At the PBE level, transjordanite (dinickel phosphide) shows a density of 7.33 g/cm³, an energy above competing phases of 1 meV/atom, a cohesive energy of 4.82 eV/atom and a states at Fermi level of 0.72 per eV per atom. Experiment gives it a density of 7.33 g/cm³ (hexagonal).

According to r2SCAN+rVV10, KCrVO6 (P-1, #2) has a density of 3.15 g/cm³ and a cohesive energy of 5.18 eV/atom.

At the r2SCAN level, elpasolite Rb2NaYF6 shows a density of 3.83 g/cm³ and a cohesive energy of 4.78 eV/atom.

According to r2SCAN, Hf2MnFe2Ga (Cmcm) has a density of 10.94 g/cm³, an energy above competing phases of 8 meV/atom, a cohesive energy of 5.01 eV/atom and a states at Fermi level of 0.49 per eV per atom.

According to r2SCAN+U, TlVWCl6 (P3m1, #156) has a density of 4.18 g/cm³ and an energy above competing phases of 44 meV/atom.

According to PBE, FeBe5 (F-43m) has a density of 3.39 g/cm³, an energy above competing phases of 50 meV/atom, a cohesive energy of 4.02 eV/atom and a states at Fermi level of 0.57 per eV per atom. In the lab, FeBe5 (phase not stated) shows a density of 3.289 g/cm³ (X-ray density).

At the r2SCAN level, cubic perovskite SrPdH3 shows a density of 5.85 g/cm³, an energy above competing phases of -52 meV/atom, a cohesive energy of 3.16 eV/atom and a states at Fermi level of 0.13 per eV per atom.

According to r2SCAN+rVV10, PmTeCl (P4/nmm, #129) has a density of 6.40 g/cm³ and an energy above competing phases of -19 meV/atom.

According to PBEsol, bcc potassium metal has a density of 0.917 g/cm³. In the lab, it shows a density of 860 kg/m³ (at STP).

At the r2SCAN level, BaNi2(AsO4)2 (R-3, #148) shows a density of 5.28 g/cm³ and a cohesive energy of 4.81 eV/atom.

According to r2SCAN+rVV10, AgNO3 (P-421m) has a density of 4.93 g/cm³ and a cohesive energy of 3.61 eV/atom. In the lab, AgNO3 (Pbca) shows a density of 4.352 g/cm³ (292 K).

According to r2SCAN+U, Mg2FeWO6 (P1, #1) has a density of 5.88 g/cm³.

According to r2SCAN, LaMg3As3 (R-3) has a density of 4.02 g/cm³, an energy above competing phases of 27 meV/atom and a cohesive energy of 3.59 eV/atom.

According to r2SCAN, Li5CuO3 (Cmme) has a density of 3.07 g/cm³, an energy above competing phases of 28 meV/atom and a cohesive energy of 3.98 eV/atom.

At the r2SCAN level, Ru2Al3 (I4/mmm, #139) shows a density of 6.95 g/cm³, an energy above competing phases of -20 meV/atom, a cohesive energy of 5.44 eV/atom and a states at Fermi level of 0.23 per eV per atom.

At the r2SCAN level, NaRaAu (Cmcm, #63) shows a density of 6.51 g/cm³, an energy above competing phases of 26 meV/atom, a cohesive energy of 2.44 eV/atom and a states at Fermi level of 0.64 per eV per atom.

According to r2SCAN, KAgAu2S2 (P-3m1, #164) has a density of 6.20 g/cm³, an energy above competing phases of 33 meV/atom and a cohesive energy of 3.23 eV/atom.

According to r2SCAN+rVV10, Bi2Sn5As2Te5 (R-3m, #166) has a density of 7.12 g/cm³, a cohesive energy of 3.13 eV/atom and a states at Fermi level of 0.015 per eV per atom.

At the r2SCAN+rVV10 level, Sr2C6(CO3)I2 (Amm2) shows a density of 3.72 g/cm³ and a cohesive energy of 6.19 eV/atom.

According to PBE, aluminum antimonate (AlSbO4) (P2/c, #13) has a density of 5.68 g/cm³, an energy above competing phases of 13 meV/atom and a cohesive energy of 5.12 eV/atom.

According to r2SCAN+rVV10, PdTeSe (P3m1, #156) has a density of 7.88 g/cm³, an energy above competing phases of -4 meV/atom, a cohesive energy of 3.56 eV/atom and a states at Fermi level of 0.43 per eV per atom.

At the PBEsol level, PtRuAgAl (F-43m) shows a density of 12.26 g/cm³, a mean distance to the nearest neighbour of 2.667 Å, a lattice constant a of 6.158 Å and a mean distance from the Pt site to its 12 nearest neighbours of 2.804 Å.

At the r2SCAN level, Ac3NS3 (R3c) shows a density of 6.99 g/cm³, an energy above competing phases of 49 meV/atom and a cohesive energy of 5.70 eV/atom.

According to r2SCAN+rVV10, KAg3Se2 (C2/m, #12) has a density of 6.15 g/cm³, an energy above competing phases of -4 meV/atom and a cohesive energy of 3.14 eV/atom.

According to BEEF-vdW, CaEuNH (R-3m) has a density of 5.01 g/cm³.

At the r2SCAN level, RbRu2O5F (I41md, #109) shows a density of 4.89 g/cm³, an energy above competing phases of -10 meV/atom and a cohesive energy of 4.62 eV/atom.

According to r2SCAN, KSi3AsS5 (P1, #1) has a density of 2.55 g/cm³, an energy above competing phases of 70 meV/atom and a cohesive energy of 4.00 eV/atom.

According to r2SCAN, FeF3 (Fd-3m) has a density of 2.71 g/cm³, an energy above competing phases of 35 meV/atom and a cohesive energy of 4.41 eV/atom. Experimentally, FeF3 (R-3c) has a density of 3.52 g/cm³ (293 K) and a cohesive energy of 4.25 eV per atom (heats of formation).

According to r2SCAN+U, Cu3FeF6 (R-3, #148) has a density of 4.18 g/cm³ and an energy above competing phases of 176 meV/atom.

According to r2SCAN, double perovskite Ca2ScSbO6 has a density of 4.68 g/cm³, an energy above competing phases of -54 meV/atom and a cohesive energy of 5.74 eV/atom.

At the r2SCAN level, Mn3GeN (Pm-3m) shows a density of 6.51 g/cm³, an energy above competing phases of 29 meV/atom, a cohesive energy of 4.04 eV/atom and a states at Fermi level of 0.43 per eV per atom.

According to r2SCAN, Fe2Pd5In (P4/mmm, #123) has a density of 10.56 g/cm³, an energy above competing phases of 2 meV/atom, a cohesive energy of 4.34 eV/atom and a states at Fermi level of 0.60 per eV per atom.